Calculated properties

Crystal & Symmetry & Method & Total magnetic moment per formula unit [μB] \\
\hline
CoWCl5 & C2/m & r²SCAN+U & 0.00 \\